Calculated properties

We ran MACE-MPA-0 (machine-learned potential) on CoVAs₂ (No. 31) and found that its unit cell volume is 117.4 Å³ and its number of atoms in the cell is 8.
We ran r²SCAN on CsMg₂Pb₂As₃ (No. 47) and found that its unit cell volume (Z = 1) is 253.2 Å³.
When PdNiGeSi (Pm) is calculated with GGA-PBE, the unit-cell volume is 116.3 Å³, the number of formula units Z is 2 and the volume per atom is 14.54 Å³.
When MgHg₇S₆Se₂ (No. 156) is calculated with PET-MAD-S 1.6 (machine-learned potential), the unit cell volume is 425.1 Å³ and the number of formula units Z is 1.
We ran r²SCAN on Zr₅GaSb₃ (No. 193) and found that its unit cell volume (Z = 2) is 380.3 Å³ and its volume per atom is 21.13 Å³.
We ran HSE06+D3(BJ) on C₄Cl₃CoO₄Pb (No. 146) and found that its unit cell volume (hexagonal axes, 39 atoms) is 794.3 Å³.
When wurtzite zinc sulfide is calculated with GGA-PBE, the volume of the unit cell is 80.81 Å³ and the number of formula units Z is 2.
When RaPoO3 (I4/mcm) is calculated with r2SCAN+rVV10, the unit cell volume (Z = 4) is 346.4 Å³ and the volume per atom is 17.32 Å³.
When HfZrSn (No. 107) is calculated with HSE, the unit cell volume is 132.3 Å³, the number of formula units Z is 2 and the volume per atom is 22.04 Å³.
We ran r²SCAN on ordered Zr₀.₅Ti₀.₅N (No. 123) and found that its unit cell volume (4 atoms) is 43.80 Å³ and its volume per atom is 10.95 Å³.
We ran r²SCAN on Sr₂Al₂SiO₇ (No. 35) and found that its cell volume (Z = 4) is 649.4 Å³.
We ran r²SCAN on GaAl4N5 (P3m1) and found that its unit cell volume is 212.0 Å³ and its number of formula units Z is 2.
We ran PET-MAD-S 1.6 (machine-learned potential) on ZrSi₃Ge₄ (No. 8) and found that its unit-cell volume is 300.8 Å³, its number of atoms in the cell is 16 and its volume per atom is 18.80 Å³.
We ran r2SCANh on Ag8PbMg16CdGa6S32 (P-42m) and found that its unit cell volume (Z = 1) is 1441 Å³.
We ran r2SCAN+rVV10 on Y₄CuTe₃ (No. 65) and found that its unit cell volume is 444.0 Å³ and its number of formula units Z is 2.
We ran GGA-PBE on Ti₂Rh (No. 140) and found that its unit cell volume (12 atoms) is 199.1 Å³.
We ran r²SCAN on anti-Ruddlesden-Popper Sr₄Sb₂O and found that its unit-cell volume is 429.0 Å³ and its number of formula units Z is 2.
We ran r2SCAN+rVV10 on Tl2LaPuSe4 (P2/m) and found that its cell volume V is 246.3 Å³ and its number of formula units Z is 1.
When IrPt₃ (No. 221) is calculated with GGA-PBEsol, the unit cell volume is 58.95 Å³ and the number of atoms in the cell is 4.
When Pb₂SiGe₂C (No. 156) is calculated with HSE03, the volume of the unit cell (6 atoms) is 141.9 Å³.
We ran r²SCAN on Y3Ir2Al3 (Pnma) and found that its unit cell volume (32 atoms) is 674.2 Å³ and its volume per atom is 21.07 Å³.
We ran r²SCAN on Ge₂Si (No. 139) and found that its cell volume is 113.5 Å³ and its number of formula units Z is 2.
We ran r²SCAN on Na₂MoO₄ (sodium molybdate) (No. 2) and found that its unit cell volume (Z = 6) is 718.2 Å³.
We ran r²SCAN on Cd₂SnGeP₃As (No. 1) and found that its unit-cell volume is 197.2 Å³ and its number of formula units Z is 1.